DFT results

## Ni$_{2}$Co$_{5}$Pt$_{3}$ (space group P3m1, No. 156)
EAM (force field) results
volume of the unit cell (10 atoms): 124.5 Å³
volume per atom: 12.45 Å³

## CaCuF4 (space group I4/mcm)
r2SCAN+U+rVV10 results
conventional cell volume (Z = 4): 294.5 Å³
volume per atom: 12.27 Å³

## NbNi$_{2}$Si$_{2}$ (space group I4/mmm, No. 139)
PET-OMat-S (machine-learned potential) results
conventional cell volume (10 atoms): 129.9 Å³

## ordered NiGe$_{0.5}$Si$_{0.5}$ (space group P2$_{1}$, No. 4)
DFT-r2SCAN results
volume of the conventional unit cell (8 atoms): 95.65 Å³

## Cd$_{2}$Si$_{2}$P$_{3}$As (space group C2, No. 5)
DFT-r2SCAN results
unit cell volume: 350.0 Å³
number of atoms in the cell: 16

## Sn2GeSi (space group I-42d)
DFT-HSE06 results
cell volume V: 446.1 Å³
number of atoms in the cell: 16

## MnFeNi6 (space group Cmmm)
DFT-PBEsol results
cell volume V (Z = 4): 343.1 Å³

## Sc2Te3 (space group R-3c)
DFT-r2SCAN results
unit cell volume (hexagonal axes): 915.5 Å³
number of formula units Z: 6

## zinc-blende AlAs (space group F-43m)
DFT-PBEsol results
cell volume (8 atoms): 183.4 Å³
volume per atom: 22.92 Å³

## C20H17N3O3 (space group P1)
r2SCAN+D3(BJ) results
volume of the unit cell: 407.2 Å³
number of formula units Z: 1

## HfZrSnSe6 (space group R-3)
r2SCAN+D3(BJ) results
volume of the unit cell (hexagonal axes): 1397 Å³
number of formula units Z: 6

## TiZrGe (space group P4/nmm, No. 129)
PET-MAD-S 1.6 (machine-learned potential) results
unit-cell volume (Z = 2): 111.5 Å³

## KOH (space group P2$_{1}$/c, No. 14)
DFT-r2SCAN results
cell volume (12 atoms): 163.7 Å³
volume per atom: 13.64 Å³

## Cs$_{3}$NiO$_{3}$ (space group Amm2, No. 38)
PBE0 results
unit cell volume: 355.0 Å³
number of atoms in the cell: 14

## RhPO$_{4}$ (space group Imma, No. 74)
DFT-r2SCAN results
volume of the conventional unit cell: 879.8 Å³
number of atoms in the cell: 72
volume per atom: 12.22 Å³

## Nb3Pd2Pt6Au (space group C2/m)
DFT-r2SCAN results
unit cell volume (48 atoms): 758.9 Å³